Q: What does PBEsol+DMFT give for NbV₃S₈ [Imm2, #44]?
A: The largest lasting moment of a d shell in the paramagnet is 0.636 μB, the largest instantaneous moment of a d shell is 1.861 μB and the mass enhancement of the quasiparticles is 1.484.

Q: What does PBEsol+DMFT give for the (010) surface of NiWO4 [P2/c] (5.6 Å film) (remark: not the ground state)?
A: The largest lasting moment of a d shell in the paramagnet is 1.878 μB and the largest instantaneous moment of a d shell is 1.914 μB.

Task: estimate the PBEsol+DMFT result for YMnFeSi₂ [F222, #22] (F222 ordering).
Answer: largest lasting moment of a d shell in the paramagnet 1.920 μB and largest instantaneous moment of a d shell 2.564 μB

Q: What does PBEsol+DMFT give for the (100) Li₂RuSnO₆ surface [Pnn2, #34] (t_film = 7.4 Å)?
A: The largest lasting moment of a d shell in the paramagnet is 2.368 μB and the largest instantaneous moment of a d shell is 2.686 μB.

Task: estimate the PBEsol+DMFT result for CsCrTe₂ [R3m, #160].
Answer: largest lasting moment of a d shell in the paramagnet 3.396 μB and largest instantaneous moment of a d shell 3.591 μB

Task: estimate the PBEsol+DMFT result for a Co_Ti center in D019 Ti₃In [P6₃/mmc, #194] (1 out of 18).
Answer: largest lasting moment of a d shell in the paramagnet 1.006 μB and largest instantaneous moment of a d shell 1.701 μB

Task: estimate the PBEsol+DMFT result for NbMn₄In [F4̄3m, #216].
Answer: largest lasting moment of a d shell in the paramagnet 2.981 μB and largest instantaneous moment of a d shell 3.332 μB

Q: What does PBEsol+DMFT give for CoPt₁₂Rh₃ [P4/mmm, #123]?
A: The largest lasting moment of a d shell in the paramagnet is 1.735 μB and the largest instantaneous moment of a d shell is 1.968 μB.

Task: estimate the PBEsol+DMFT result for a Va_Mg[0] center (6-fold site) in Mg₃Ni₄P₄ [C2/m, #12] (33-atom supercell).
Answer: largest lasting moment of a d shell in the paramagnet 0.062 μB and largest instantaneous moment of a d shell 0.978 μB

Q: What does PBEsol+DMFT give for FeReAu₂Ga₄ [Pmm2, #25] (superlattice, 1/1 stacking)?
A: The largest lasting moment of a d shell in the paramagnet is 1.241 μB, the largest instantaneous moment of a d shell is 2.058 μB and the mass enhancement of the quasiparticles is 2.101.

Q: What does PBEsol+DMFT give for a two-dimensional crystal of Co₂AsTe₂ (bilayer, one layer rotated by 180°, Te directly above Co)?
A: The largest lasting moment of a d shell in the paramagnet is 0.093 μB, the largest instantaneous moment of a d shell is 1.349 μB and the mass enhancement of the quasiparticles is 1.264.

Q: What does PBEsol+DMFT give for MnGeS₄ [C2/m, #12]?
A: The largest lasting moment of a d shell in the paramagnet is 3.198 μB and the largest instantaneous moment of a d shell is 3.432 μB.

Q: What does PBEsol+DMFT give for Zr₂NiSbP [P6₃/mmc, #194]?
A: The largest lasting moment of a d shell in the paramagnet is 0.036 μB, the largest instantaneous moment of a d shell is 0.985 μB and the mass enhancement of the quasiparticles is 1.035.

Task: estimate the PBEsol+DMFT result for Ni₂Cu₃Ag₃Al₂ [Pm, #6].
Answer: largest lasting moment of a d shell in the paramagnet 0.409 μB, largest instantaneous moment of a d shell 1.027 μB and mass enhancement of the quasiparticles 1.964

Task: estimate the PBEsol+DMFT result for Ba₂FeBiO₆ [Fm3̄m, #225] (remark: not the ground state).
Answer: largest lasting moment of a d shell in the paramagnet 3.322 μB and largest instantaneous moment of a d shell 3.533 μB

Q: What does PBEsol+DMFT give for Co₉InSn₂ [P3̄m1, #164]?
A: The largest lasting moment of a d shell in the paramagnet is 1.771 μB and the largest instantaneous moment of a d shell is 1.927 μB.

Task: estimate the PBEsol+DMFT result for Cu₂CrSiSe₄ [Pmn2₁, #31] ((100)-plane biaxial strain: +3.6%, cell clamped out of plane).
Answer: largest lasting moment of a d shell in the paramagnet 4.566 μB and largest instantaneous moment of a d shell 4.619 μB

Task: estimate the PBEsol+DMFT result for L12 NbZn₃.
Answer: largest lasting moment of a d shell in the paramagnet 0.158 μB, largest instantaneous moment of a d shell 1.777 μB and mass enhancement of the quasiparticles 1.138

Task: estimate the PBEsol+DMFT result for TiAl [Pmma, #51].
Answer: largest lasting moment of a d shell in the paramagnet 0.289 μB, largest instantaneous moment of a d shell 1.680 μB and mass enhancement of the quasiparticles 1.274

Task: estimate the PBEsol+DMFT result for Ti₂FeIr₂PdZnGa [I2₁2₁2₁, #24].
Answer: largest lasting moment of a d shell in the paramagnet 0.421 μB, largest instantaneous moment of a d shell 1.750 μB and mass enhancement of the quasiparticles 1.412

Q: What does PBEsol+DMFT give for a Va_Ta[0] center (site 2 of 2) in Ta₂WVS₈ [Pmm2, #25] (24-atom supercell)?
A: The largest lasting moment of a d shell in the paramagnet is 0.511 μB and the largest instantaneous moment of a d shell is 1.795 μB.

Task: estimate the PBEsol+DMFT result for Mo2VC [P63/mmc].
Answer: largest lasting moment of a d shell in the paramagnet 0.611 μB, largest instantaneous moment of a d shell 2.018 μB and mass enhancement of the quasiparticles 1.420

Q: What does PBEsol+DMFT give for Mo3Si5C8 [P3m1]?
A: The largest lasting moment of a d shell in the paramagnet is 0.150 μB, the largest instantaneous moment of a d shell is 1.752 μB and the mass enhancement of the quasiparticles is 1.116.

Task: estimate the PBEsol+DMFT result for Fe3Co4Si [I4/mmm].
Answer: largest lasting moment of a d shell in the paramagnet 2.480 μB and largest instantaneous moment of a d shell 2.718 μB